With r2SCAN, we obtain for Sr2Co2Ge2N (C2/m) a mean atomic volume of 19 Å3/atom.
Calculations on SrCd3Ga2 (P6/mmm) with LDA yield a mean atomic volume of 22 Å3/atom.
With PBEsol, we obtain for ScAl4Sb4P (I-4) a mean atomic volume of 28 Å3/atom.
Calculations on La3AlSe2 (Immm) with r2SCAN+rVV10 yield a mean atomic volume of 30 Å3/atom.
With PBEsol, we obtain for Ni2Fe3Co2 (Imm2) a mean atomic volume of 11 Å3/atom.
With rVV10, we obtain for CuBrCl (P2/m) a mean atomic volume of 24 Å3/atom.
With r2SCAN, we obtain for KGd4H3Br8 (P21/m) a mean atomic volume of 26 Å3/atom.
Calculations on Cd4S3Te (Pm) with r2SCAN yield a mean atomic volume of 28 Å3/atom.
Calculations on LiZr6TiB16 (P6/mmm) with r2SCAN yield a mean atomic volume of 10 Å3/atom.
With r2SCAN, we obtain for La3Y2TaN6 (C2/m) a mean atomic volume of 15 Å3/atom.
With r2SCAN, we obtain for Ag2ZnSiSeS3 (Cm) a mean atomic volume of 22 Å3/atom.
Calculations on Na10O3Cl4 (I4/mmm) with r2SCAN yield a mean atomic volume of 19 Å3/atom.
With LDA, we obtain for CdZn2Te3 (Cc) a mean atomic volume of 29 Å3/atom.
Calculations on Bi2TeS2 (R3m) with rev-vdW-DF2 yield a mean atomic volume of 29 Å3/atom.
Calculations on Ag3TeSe (R32) with r2SCAN yield a mean atomic volume of 24 Å3/atom.
With r2SCAN+U, we obtain for Cs3NpBr6 (P21/c) a mean atomic volume of 46 Å3/atom.